Simulation summary

HSE06 predicts that trigonal Zr₃Br₂Cl₄ (space group P3m1, no. 156) has a calculated least direct gap of 1.91 eV and a calculated band gap with spin-orbit coupling of 0.99 eV.
HSE06 predicts that monoclinic CsPO₃ (cesium metaphosphate) (space group P2₁/c, no. 14) has a calculated least direct gap of 7.13 eV and a calculated band gap with spin-orbit coupling of 7.12 eV.
HSE06 predicts that C13H14OS (space group P-1) has a calculated least direct gap of 2.97 eV and a calculated band gap with spin-orbit coupling of 2.88 eV.
HSE06 predicts that orthorhombic PuBeBa₂S₅ (space group Cmc2₁, no. 36) has a calculated least direct gap of 1.67 eV.
r2SCAN+U gives monoclinic Co₂BiBP₂O₁₀ (space group P2₁/m, no. 11) a calculated least direct gap of 3.85 eV and a calculated band gap with spin-orbit coupling of 3.63 eV.
r²SCAN gives orthorhombic InZnBiS₄ (space group Imma, no. 74) a calculated least direct gap of 1.75 eV and a calculated band gap with spin-orbit coupling of 0.79 eV.
HSE06 predicts that monoclinic BaAlF₅ (barium pentafluoroaluminate) (space group P2₁/c, no. 14) has a calculated least direct gap of 9.67 eV.
HSE06 predicts that LiCu2VS4 (space group P-42m) has a calculated least direct gap of 2.10 eV, a density of 2.94 g/cm³ and an energy above competing phases of 13 meV/atom.
HSE06 gives orthorhombic GaCl₂F (space group Pnna, no. 52) a calculated least direct gap of 5.39 eV and a calculated band gap with spin-orbit coupling of 5.37 eV.
r2SCAN+U predicts that O1-nickel dioxide (space group P3̄m1, no. 164) has a calculated least direct gap of 1.85 eV.
HSE06 gives monoclinic PSe₂ (space group C2/m, no. 12) a calculated least direct gap of 1.10 eV and a calculated band gap with spin-orbit coupling of 0.88 eV.
HSE06 gives InTeS (space group P21/c) a calculated least direct gap of 1.04 eV, a calculated band gap with spin-orbit coupling of 0.48 eV and a calculated least direct gap with spin-orbit coupling of 1.03 eV.
HSE06 gives defect chalcopyrite CdGa2S4 (space group I-4) (on the r2SCAN structure) a calculated least direct gap of 3.30 eV. In the lab, it shows a smallest direct gap of 3.25 eV (thiogallate, 300 K, forbidden transition, optical).
r²SCAN predicts that monoclinic GaBO₃ (gallium borate) (space group C2/m, no. 12) has a calculated least direct gap of 5.07 eV.
HSE06 predicts that CuTcBr6 (space group C2/m) has a calculated least direct gap of 1.45 eV.
r2SCANh gives NaCrO(AsO4) (space group C2/c) a calculated least direct gap of 0.94 eV, a density of 4.24 g/cm³ and an energy above competing phases of 30 meV/atom.
r2SCAN+rVV10 gives triclinic C₁₀H₁₈MgN₁₂O₆ (space group P1̄, no. 2) a calculated least direct gap of 3.30 eV.
HSE06 gives C12H8O4 (space group C2/c) a calculated least direct gap of 3.11 eV and a calculated band gap with spin-orbit coupling of 2.98 eV.
GW (G0W0@r2SCAN) gives monoclinic Hg₆Si₂O₇ (space group C2/m, no. 12) a calculated least direct gap of 3.19 eV, a quasiparticle weight at valence top of 0.78, a quasiparticle weight at conduction bottom of 0.80 and a calculated least direct gap with spin-orbit coupling of 3.21 eV.
HSE06 predicts that rhombohedral LaNa₂KBr₆ (space group R3, no. 146) has a calculated least direct gap of 5.83 eV, a calculated band gap with spin-orbit coupling of 5.62 eV and a calculated least direct gap with spin-orbit coupling of 5.69 eV.
HSE06 predicts that Ag2InBTe4 (space group I-4) has a calculated least direct gap of 1.48 eV.
HSE06 predicts that rhombohedral CaBa₂B₆O₁₂ (space group R3̄, no. 148) has a calculated least direct gap of 7.33 eV.
HSE06 predicts that rhombohedral Sr₃GeN₃ (space group R3̄, no. 148) has a calculated least direct gap of 1.17 eV and a calculated band gap with spin-orbit coupling of 0.79 eV.
r2SCAN+U predicts that triclinic TiFe₂Li₃O₆ (space group P1̄, no. 2) has a calculated least direct gap of 1.27 eV.